DD-RSH-CAM predicts that an oxygen monovacancy (V_O) in KCa4(BO3)3 (Ama2) (4b position, fractional coordinates 0.25, 0.03, 0.59) has a (2+/0) charge transition level above the VBM of 5.43 eV, a (2+/0) charge transition level below the CBM of 3.11 eV, a (0/-) charge transition level above the VBM of 7.59 eV, a (0/-) charge transition level below the CBM of 0.95 eV, a (-/2-) charge transition level above the VBM of 7.87 eV and a (-/2-) charge transition level below the CBM of 0.67 eV. DFT-HSE06 predicts that a pair made of a boron substitutional on carbon and a chlorine substitutional on carbon (B_C–Cl_C) in 4H-carborundum (P6_3mc) has a (-/2-) charge transition level above the VBM of 3.10 eV and a (-/2-) charge transition level below the CBM of 0.04 eV. DD-RSH-CAM gives interstitial magnesium (Mg_i) in Mg3WO6 (R-3) (remark: further charges may be stable) a (2+/+) charge transition level above the VBM of 4.36 eV, a (2+/+) charge transition level below the CBM of 1.97 eV, a (+/0) charge transition level above the VBM of 4.83 eV and a (+/0) charge transition level below the CBM of 1.50 eV. DD-RSH-CAM gives a vanadium substitutional on tungsten in La2W2O9 (P-1) (crystallographic site 2i, (x, y, z) = (0.34, 0.35, 0.8)) a (+/-) charge transition level above the VBM of 2.45 eV, a (+/-) charge transition level below the CBM of 3.15 eV and a (-/2-) charge transition level above the VBM of 3.15 eV. DFT-HSE06 predicts that a hafnium substitutional on germanium (Hf_Ge) in Ge4Se3S (P-1) (crystallographic site 2i, (x, y, z) = (0.24, 0.62, 0.62)) (remark: further charges may be stable) has a (2+/+) charge transition level above the VBM of 0.81 eV and a (2+/+) charge transition level below the CBM of 0.65 eV. r²SCAN with HSE06 band edges gives a magnesium substitutional on scandium (Mg_Sc) in Sc11Nb3O24 (P1) (position 1a, x/a = 0.3, y/b = 0.64, z/c = 0.83) a (+/-) charge transition level above the VBM of 0.80 eV and a (+/-) charge transition level below the CBM of 3.73 eV. DFT-HSE06 gives a hydrogen monovacancy (v_H) in AgVO3·H2O (Pnma) (remark: further charges may be stable) a (0/-) charge transition level above the VBM of 1.18 eV and a (0/-) charge transition level below the CBM of 2.15 eV. DFT-HSE06 predicts that a chlorine substitutional on oxygen (Cl_O) in C2H10As2N2O4 (C2/c) has a (+/0) charge transition level above the VBM of 2.12 eV, a (+/0) charge transition level below the CBM of 2.65 eV, a (0/-) charge transition level above the VBM of 2.23 eV and a (0/-) charge transition level below the CBM of 2.54 eV.